Calculated properties

| Compound | Space group | Functional | Result |
|---|---|---|---|
| BaMg2ZnSe4 | Cmcm | r2SCAN+rVV10 | magnitude of the Mg quadrupole coupling constant 3.86 MHz; highest nuclear quadrupole resonance frequency of magnesium 1.15 MHz; V_zz(Zn) -0.94 ×10²¹ V/m²; electric field gradient asymmetry η at the zinc nucleus 0.40; magnitude of the Zn quadrupole coupling constant 2.77 MHz; highest nuclear quadrupole resonance frequency of zinc 0.808 MHz |
| NaZnF₄ | No. 14 | DFT (r2SCAN) | magnitude of the Zn quadrupole coupling constant 11.9 MHz; highest nuclear quadrupole resonance frequency of zinc 3.53 MHz |
| VRuRhGe | I-4m2 | DFT (r2SCAN) | magnitude of the Ru quadrupole coupling constant 33.7 MHz; highest nuclear quadrupole resonance frequency of ruthenium 8.96 MHz; V_zz(Rh) 3.08 ×10²¹ V/m²; electric field gradient asymmetry η at the rhodium nucleus 0.54; V_zz(Ge) 1.16 ×10²¹ V/m²; electric field gradient asymmetry η at the germanium nucleus 0.00 |
| LiHfAl₆ | No. 123 | DFT (r2SCAN) | magnitude of the Hf quadrupole coupling constant 408 MHz; highest nuclear quadrupole resonance frequency of hafnium 87.4 MHz |